Computed values

When monoclinic Cs3Sr2CeO6 (C2/m) is calculated with r²SCAN, the total magnetic moment is 1.00 μB/formula unit.
When CaMgAl2Te2S3 (P3m1) is calculated with r²SCAN+rVV10, the total magnetic moment is 0.00 μB/formula unit.
We ran r²SCAN+rVV10 on rhombohedral RbNaI2 (R-3m) and found that its total magnetic moment is 0.00 μB/formula unit.
We ran GGA-PBE on cubic Hg3S2F2 (I213) and found that its total magnetic moment is 0.00 μB/formula unit.